Computed values

CdMnS2 (Pmm2, #25) by PBE0 (remark: not the ground state) → total magnetic moment 5.0 μB/formula unit